La3AgGeS7 (P63), (10-10) surface, ending in half a plane of Ag over S by r2SCAN meta-GGA => Ag surface-atom displacement along the outward normal, referenced to the slab center -0.16 Å
CeIr2Ge2 (P4/nmm), (112) surface, ending in IrGe over Ce2Ir2Ge2 by r2SCAN meta-GGA => Ge surface-atom displacement along the outward normal, referenced to the slab center -0.08 Å, Ir surface-atom displacement along the outward normal, referenced to the slab center -0.59 Å
trigonal ErAl2Ge2 (P-3m1, trigonal), (10-12) slab, outermost layer Ge, subsurface Al by r2SCAN meta-GGA => Ge surface-atom displacement along the outward normal, referenced to the slab center 0.04 Å
Co2Ni7 (P-31m), (0001) surface, ending in 3 Ni over Co2Ni by r2SCAN meta-GGA => Ni surface-atom displacement along the outward normal, referenced to the slab center -0.02 Å
chalcopyrite zinc silicon diarsenide (I-42d, tetragonal), (101) slab, outermost layer half a layer of As, subsurface Zn by r2SCAN meta-GGA => As surface-atom displacement along the outward normal, referenced to the slab center -0.21 Å
X2-erbium oxyorthosilicate (C2/c, monoclinic), (20-1) slab, outermost layer O, subsurface O by r2SCAN meta-GGA => O surface-atom displacement along the outward normal, referenced to the slab center -0.42 Å
Heusler Ru2FeSn, (111) slab, outermost layer half a layer of Fe, subsurface Ru by r2SCAN meta-GGA => Fe surface-atom displacement along the outward normal, referenced to the slab center -0.27 Å
hafnium zirconate (HfZrO4) (P-1, triclinic), (001) slab, outermost layer O, subsurface O and Zr by r2SCAN meta-GGA => O surface-atom displacement along the outward normal, referenced to the slab center -0.14 Å
half-Heusler HfPdSn, (100) slab, outermost layer half a layer of Pd, subsurface HfSn by r2SCAN meta-GGA => Pd surface-atom displacement along the outward normal, referenced to the slab center -0.26 Å
monoclinic SrCuSbOSe2 (P21/m, monoclinic), (10-1) slab, outermost layer Cu, subsurface Se by r2SCAN meta-GGA => Cu surface-atom displacement along the outward normal, referenced to the slab center -0.70 Å
hexagonal barium monoxide (BaO) (P63/mmc, hexagonal), (0001) slab, outermost layer BaO, subsurface BaO by r2SCAN+rVV10 => Ba surface-atom displacement along the outward normal, referenced to the slab center -0.02 Å, O surface-atom displacement along the outward normal, referenced to the slab center -0.17 Å
tetragonal Al8Si (I4/mmm, tetragonal), (100) slab, outermost layer half a layer of Al2Si, subsurface 3 Al by r2SCAN meta-GGA => Al surface-atom displacement along the outward normal, referenced to the slab center -0.15 Å, Si surface-atom displacement along the outward normal, referenced to the slab center -0.23 Å
cubic Ba2EuReO6 (Fm-3m, cubic), (111) slab, outermost layer half a layer of Eu, subsurface Ba by r2SCAN meta-GGA => Eu surface-atom displacement along the outward normal, referenced to the slab center -0.05 Å
orthorhombic Ag2Zr(SeO3)2F2 (Cmce, orthorhombic), (010) slab, outermost layer AgO, subsurface Se by r2SCAN meta-GGA => O surface-atom displacement along the outward normal, referenced to the slab center 0.00 Å, Ag surface-atom displacement along the outward normal, referenced to the slab center 0.05 Å
KCrF3 (C2/m), (010) surface, ending in half a plane of K over F by r2SCAN+U => K surface-atom displacement along the outward normal, referenced to the slab center -0.41 Å
ScS (P63/mmc), (10-10) surface, ending in S (out of Sc2S) over 2 Sc (out of Sc2S) and 2 S by r2SCAN meta-GGA => S surface-atom displacement along the outward normal, referenced to the slab center -0.18 Å